Simulation summary

When Rb₂NpO₂Cl₄ (C2/m, #12) is calculated with r2SCAN+U, the nearest neighbours (Np–O) is 1.75 Å, the nearest neighbours (Np–Cl) is 2.67 Å and the nearest neighbours (Rb–O) is 3.24 Å.
We ran r2SCAN on Ce2Np2S7 (Imm2) and found that its plasma frequency is 0.55 eV, its rms Fermi velocity is 0.54 ×10⁵ m/s, its resistivity times mean free path is 103 ×10⁻¹⁶ Ω m², its lowest plasma frequency is 0.43 eV, its highest plasma frequency is 0.69 eV and its resistivity times mean free path along best axis is 68.4 ×10⁻¹⁶ Ω m².
When GaGeSe (R-3m) is calculated with r2SCAN+rVV10, the rms displacement at 298 K (Ga, c) is 0.116 Å, the rms displacement at 298 K (Ga, perpendicular to c) is 0.108 Å, the rms displacement at 298 K (Ge, c) is 0.111 Å, the rms displacement at 298 K (Ge, perpendicular to c) is 0.108 Å, the rms displacement at 298 K (Se, c) is 0.121 Å and the rms displacement at 298 K (Se, perpendicular to c) is 0.101 Å.
When Y₂RePt₃Si₄ (P-4m2, #115) (+4.5% equibiaxial strain in (001)) is calculated with HISS, the density of states within about 0.2 eV of the Fermi level is 0.291 states/eV per atom, the energy relative to the unstrained cell is 57.57 meV/atom and the mean in-plane stress, positive in tension is 11.75 GPa.
When the K₂CdSbH (100) surface (P2₁/m, #11) (film thickness 21.2 Å) is calculated with LAK, the surface ionization energy is 2.03 eV.
When Mg₃NiPd₁₂B₂ (R3m, #160) is calculated with PBEsol, the formation energy is -0.46 eV/atom.
When Tb₃GaO₆ (Cmc2₁, #36) is calculated with r2SCAN, the powder d is 1.08 pm/V, the largest d with pump and harmonic polarised alike is 1.87 pm/V and the Miller ratio is 0.044 pm/V.
When ScHf₂Ni₄Si₄ (Immm, #71) is calculated with r2SCAN, the unscreened plasma energy of free electrons is 2.45 eV, the least unscreened plasma energy over polarisations is 1.81 eV, the lowest plasmon is 18.70 eV, the sunlight absorbed by an opaque piece is 49 %, the daylight through a 10 nm film is 24 % and the width of hyperbolic range is 0.00 eV.
We ran r2SCAN on C14 Laves phase ScRe₂ and found that its magnetic moment is 0.00 μB/atom.
We ran r2SCAN+rVV10 with HSE06 band edges on Sn on Te's site in Sn2TeSe6 (C2/m) (in the growth that favours it most) (remark: further charges may be stable) and found that its formation energy with Fermi level at valence band top (charge 0) is 0.07 eV.
When a Liᵢ center in Li₈Ta₂O₉ (P-1, #2) is calculated with r2SCAN with HSE06 band edges (remark: further charges may be stable), the zero phonon line (hole capture at charge 0) is 4.82 eV, the relaxation energy (hole capture at charge 0) is 1.03 eV, the mean phonon energy (hole capture at charge 0) is 88 meV, the lower bound on the Huang Rhys factor (hole capture at charge 0) is 11.6, the classical barrier to nonradiative capture (hole capture at charge 0) is 3.50 eV and the emission peak if radiative (hole capture at charge 0) is 3.80 eV.
When the Mo₃Al₂C (211) surface (P4₁32, #213) is calculated with r2SCAN, the surface energy is 2.29 J/m2.